Simulation summary

Crystal; Space group; Functional; Result
monoclinic rubidium potassium tungsten oxide Rb2K3WO6; C2/m; r²SCAN; "energy above hull 111 meV/atom; cohesive energy 4.26 eV/atom; states at Fermi level 0.76 per eV per atom; unenhanced Sommerfeld coefficient 21.4 mJ/(mol K²); density 4.31 g/cm³; formation energy with spin-orbit coupling -1.835 eV/atom"
hexagonal Ta-W-Ir compound TaWIr6; P-6m2; r²SCAN; "energy above hull 0.0 meV/atom; cohesive energy 7.89 eV/atom; states at Fermi level 0.42 per eV per atom; unenhanced Sommerfeld coefficient 7.84 mJ/(mol K²); density 21.55 g/cm³; formation energy with spin-orbit coupling -0.555 eV/atom"
TlH8Te2; C2/m; r2SCAN+rVV10; "energy above hull 92 meV/atom; cohesive energy 2.33 eV/atom; states at Fermi level 0.18 per eV per atom; unenhanced Sommerfeld coefficient 4.6 mJ/(mol K²); density 3.76 g/cm³; formation energy with spin-orbit coupling 0.049 eV/atom"
tetragonal V-Fe-Pd compound VFe4Pd5; P4/mmm; r²SCAN; "energy above hull 57 meV/atom; cohesive energy 4.51 eV/atom; states at Fermi level 0.70 per eV per atom; unenhanced Sommerfeld coefficient 16.6 mJ/(mol K²); density 9.75 g/cm³"
monoclinic rubidium manganese neptunium telluride Rb2MnNp2Te6; C2/m; r2SCAN+rVV10; "energy above hull 117 meV/atom; cohesive energy 3.78 eV/atom; states at Fermi level 0.61 per eV per atom; unenhanced Sommerfeld coefficient 15.7 mJ/(mol K²); density 5.76 g/cm³; formation energy with spin-orbit coupling -1.045 eV/atom"
tetragonal ordered SrGa2.5Al1.5; P-4m2; r²SCAN; "energy above hull 48 meV/atom; cohesive energy 3.25 eV/atom; states at Fermi level 0.20 per eV per atom; unenhanced Sommerfeld coefficient 2.30 mJ/(mol K²); density 4.69 g/cm³"
cubic Ta-W-Mo-Mn compound TaWMoMn; F-43m; r²SCAN; "energy above hull 129 meV/atom; cohesive energy 6.19 eV/atom; states at Fermi level 0.31 per eV per atom; unenhanced Sommerfeld coefficient 2.92 mJ/(mol K²); density 14.33 g/cm³; formation energy with spin-orbit coupling 0.005 eV/atom"
trigonal lanthanum protactinium platinum germanide LaPaPt2Ge2; P-3m1; r²SCAN; "energy above hull 0.0 meV/atom; cohesive energy 6.00 eV/atom; states at Fermi level 0.35 per eV per atom; unenhanced Sommerfeld coefficient 4.92 mJ/(mol K²); density 11.58 g/cm³; formation energy with spin-orbit coupling -1.106 eV/atom"
Sr2NiPt; Amm2; r²SCAN; "energy above hull 80 meV/atom; cohesive energy 3.94 eV/atom; states at Fermi level 0.52 per eV per atom; unenhanced Sommerfeld coefficient 4.96 mJ/(mol K²); density 6.68 g/cm³; formation energy with spin-orbit coupling -0.437 eV/atom"
VRhIrPt; Pmmm; r²SCAN; "energy above hull 24 meV/atom; cohesive energy 6.21 eV/atom; states at Fermi level 0.75 per eV per atom; unenhanced Sommerfeld coefficient 7.08 mJ/(mol K²); density 16.08 g/cm³; formation energy with spin-orbit coupling -0.481 eV/atom"
tetragonal SrPd2GeP; I4mm; r²SCAN; "energy above hull 15 meV/atom; cohesive energy 4.28 eV/atom; states at Fermi level 0.40 per eV per atom; unenhanced Sommerfeld coefficient 4.75 mJ/(mol K²); density 7.17 g/cm³"
tetragonal rubidium copper manganese sulfide Rb2Cu2MnS4; P4_2/mcm; r²SCAN; "energy above hull 15 meV/atom; cohesive energy 3.61 eV/atom; states at Fermi level 0.47 per eV per atom; unenhanced Sommerfeld coefficient 9.99 mJ/(mol K²); density 3.94 g/cm³"